Calculations on SnBiCsSe3 (P3m1) with r²SCAN+rVV10 yield a total magnetic moment of 0.00 μB/formula unit.
Calculations on CoMn2As2 (P21/m) with DFT (r2SCAN) yield a total magnetic moment of 0.00 μB/formula unit.
With DFT (r2SCAN), we obtain for AgNi2La2 (Cmmm) a total magnetic moment of 0.00 μB/formula unit.
Calculations on stannite-type GaZn2CuSe4 with r²SCAN+rVV10 yield a total magnetic moment of 0.00 μB/formula unit.
Calculations on TcGa7Si8O28 (P2) with DFT (r2SCAN) (remark: the magnetic order is undecided) yield a total magnetic moment of 2.00 μB/formula unit.
Calculations on WCoF6 (C2) with r²SCAN+U yield a total magnetic moment of 1.00 μB/formula unit.
With DFT (r2SCAN), we obtain for Co2K2CsF9 (P63/mmc) (remark: another spin order may be lower) a total magnetic moment of 8.01 μB/formula unit.
Calculations on PtSrSb (P-6m2) with DFT (PBEsol) yield a total magnetic moment of 0.00 μB/formula unit.